Ga<sub>2</sub>GeTe<sub>2</sub> (P-3m1) / r2SCAN+rVV10 / cell volume (20 atoms): 575.6 Å³ / volume per atom: 28.78 Å³
Ca<sub>6</sub>S<sub>5</sub>Te (C2/m) / DFT (PBEsol) / cell volume: 570.5 Å³ / number of atoms in the cell: 24